DFT results

Task: estimate the r2SCAN+rVV10 result for H2SeO3 (space group P212121, No. 19).
Answer: conduction-band density-of-states effective mass 2.5 m_0, conduction-band effective DOS at 300 K 9.8e+19 cm⁻³, energy distance from the lowest conduction band to the next 0.00 eV, hole effective mass 3.1 m_0, density of states effective mass of holes 5.3 m_0 and N_V (300 K) 3.1e+20 cm⁻³

Q: What does r2SCAN+U give for V4O5F7 (space group P1, No. 1)?
A: The conduction-band density-of-states effective mass is 4.0 m_0, the conduction-band effective DOS at 300 K is 2e+20 cm⁻³, the energy separation to the next conduction band of the same spin is 0.26 eV, the hole effective mass is 13 m_0, the density of states effective mass of holes is 16 m_0 and the N_V (300 K) is 1.6e+21 cm⁻³.

Q: What does r2SCAN+rVV10 give for Ba3CaP2Cl2 (space group Cm, No. 8)?
A: The conduction-band density-of-states effective mass is 0.98 m_0, the conduction-band effective DOS at 300 K is 2.4e+19 cm⁻³, the energy distance from the lowest conduction band to the next is 0.57 eV, the hole effective mass is 6.2 m_0, the density of states effective mass of holes is 14 m_0 and the N_V (300 K) is 1.3e+21 cm⁻³.

Q: What does r2SCAN+rVV10 give for NH4CdBr3 (space group Pnma, No. 62)?
A: The conduction-band density-of-states effective mass is 0.33 m_0, the conduction-band effective DOS at 300 K is 4.8e+18 cm⁻³, the energy distance from the lowest conduction band to the next is 0.56 eV, the hole effective mass is 2.2 m_0, the density of states effective mass of holes is 5.5 m_0 and the N_V (300 K) is 3.2e+20 cm⁻³.

Task: estimate the r2SCAN result for Cd2P2O7·2H2O (space group P-1, No. 2).
Answer: conduction-band density-of-states effective mass 0.47 m_0, conduction-band effective DOS at 300 K 8.1e+18 cm⁻³, energy distance from the lowest conduction band to the next 2.11 eV, hole effective mass 13 m_0, density of states effective mass of holes 12 m_0 and N_V (300 K) 1e+21 cm⁻³

Task: estimate the r2SCAN result for Na2CuMgCl5 (space group Cmc21).
Answer: conduction-band density-of-states effective mass 0.39 m_0, conduction-band effective DOS at 300 K 6.1e+18 cm⁻³, energy distance from the lowest conduction band to the next 1.11 eV, hole effective mass 6.6 m_0, density of states effective mass of holes 7.7 m_0 and N_V (300 K) 5.4e+20 cm⁻³

Q: What does r2SCAN+rVV10 give for C14H11ClN2O4S (space group P21, No. 4)?
A: The conduction-band density-of-states effective mass is 3.3 m_0, the conduction-band effective DOS at 300 K is 1.5e+20 cm⁻³, the energy distance from the lowest conduction band to the next is 0.20 eV, the hole effective mass is 7.6 m_0, the density of states effective mass of holes is 7.5 m_0 and the N_V (300 K) is 5.1e+20 cm⁻³.

Q: What does r2SCAN give for Cd2V2O7 (space group C2/m, No. 12)?
A: The conduction-band density-of-states effective mass is 2.8 m_0, the conduction-band effective DOS at 300 K is 1.2e+20 cm⁻³, the energy distance from the lowest conduction band to the next is 0.34 eV, the hole effective mass is 2.2 m_0, the density of states effective mass of holes is 3.4 m_0 and the N_V (300 K) is 1.6e+20 cm⁻³.

Task: estimate the r2SCAN+rVV10 result for C4H8N2O3 (space group P21/c, No. 14).
Answer: conduction-band density-of-states effective mass 2.4 m_0, conduction-band effective DOS at 300 K 9.1e+19 cm⁻³, energy distance from the lowest conduction band to the next 0.24 eV, hole effective mass 16 m_0, density of states effective mass of holes 13 m_0 and N_V (300 K) 1.1e+21 cm⁻³

Q: What does r2SCAN give for NaPr2IrO6 (space group P21/c, No. 14)?
A: The conduction-band density-of-states effective mass is 6.7 m_0, the conduction-band effective DOS at 300 K is 4.3e+20 cm⁻³, the energy separation to the next conduction band of the same spin is 0.00 eV, the hole effective mass is 12 m_0, the density of states effective mass of holes is 8.3 m_0 and the N_V (300 K) is 6e+20 cm⁻³.

Task: estimate the r2SCAN+rVV10 result for NH4F (space group P63mc).
Answer: conduction-band density-of-states effective mass 0.64 m_0, conduction-band effective DOS at 300 K 1.3e+19 cm⁻³, energy distance from the lowest conduction band to the next 2.27 eV, hole effective mass 10 m_0, density of states effective mass of holes 16 m_0 and N_V (300 K) 1.6e+21 cm⁻³

Task: estimate the r2SCAN+U result for RbCeSn2Br8 (space group P-1, No. 2).
Answer: conduction-band density-of-states effective mass 11 m_0, conduction-band effective DOS at 300 K 9.6e+20 cm⁻³, energy separation to the next conduction band of the same spin 0.00 eV, energy separation to the opposite-spin conduction band minimum 0.78 eV, density of states effective mass of holes 19 m_0 and N_V (300 K) 2e+21 cm⁻³